Computed values

rhombohedral InS [R-3m], 2D sheet, 1 layer | HSE06+D3 | cleaving energy 0.2 J/m^2